K4CuO4 (space group P-421c, tetragonal) | r²SCAN (remark: the magnetic order is undecided) | largest atomic moment 1.04 μB | magnetisation 0.22 T | lead of parallel spins over the best other order 0.0 meV per magnetic atom